Calculated properties

We ran GGA-PBEsol on Zr2NiAs2 (P63/mmc) and found that its unit cell volume is 170.6 Å³ and its number of formula units Z is 2. We ran SevenNet-0 (machine-learned potential) on NbTaGa (P63/mmc, hexagonal) and found that its unit cell volume (6 atoms) is 103.1 Å³. When Cu4Mn13Al11Te32 (P3m1) is calculated with r2SCAN+rVV10, the unit cell volume is 1763 Å³ and the number of formula units Z is 1. We ran MACE-MPA-0 (machine-learned potential) on Ca2Pd3Ag (R-3m) and found that its unit cell volume (hexagonal axes, Z = 3) is 361.5 Å³. When InSnTe2 (P4/mmm, tetragonal) is calculated with r²SCAN, the unit cell volume (Z = 1) is 125.3 Å³. We ran GGA-PBEsol on ZrSiC2 (P3m1, trigonal) and found that its unit cell volume (8 atoms) is 105.3 Å³. We ran SevenNet-l3i5 (machine-learned potential) on MgNi3 (P63/mmc) and found that its unit cell volume is 96.96 Å³ and its number of atoms in the cell is 8. When Ti5Te (C2/m) is calculated with r²SCAN, the unit cell volume is 212.7 Å³ and the number of atoms in the cell is 12. We ran r²SCAN on rock-salt CaS (Fm-3m) and found that its unit cell volume is 185.3 Å³, its number of formula units Z is 4 and its volume per atom is 23.17 Å³. We ran PET-OMat-S (machine-learned potential) on La3AlS (Pm-3m, cubic) and found that its unit cell volume is 164.1 Å³, its number of formula units Z is 1 and its volume per atom is 32.81 Å³. When AgAuCl4 (C2/c, monoclinic) is calculated with rVV10, the unit cell volume (Z = 4) is 587.3 Å³. When SrAgCoAs2 (P4/nmm) is calculated with PET-OMat-S (machine-learned potential), the unit cell volume (Z = 2) is 193.9 Å³. When Ag2ZnSiO4 (Pc, monoclinic) is calculated with MACE-MPA-0+D3(BJ) (machine-learned potential), the unit cell volume is 211.2 Å³ and the number of atoms in the cell is 16. We ran LDA on rock-salt CsCl (Fm-3m, cubic) and found that its unit cell volume (8 atoms) is 304.0 Å³. When ErAu5 (F-43m, cubic) is calculated with GGA-PBEsol, the unit cell volume (24 atoms) is 456.8 Å³. When TaRh2 (C2/m, monoclinic) is calculated with HSE06, the unit cell volume (6 atoms) is 90.30 Å³ and the volume per atom is 15.05 Å³.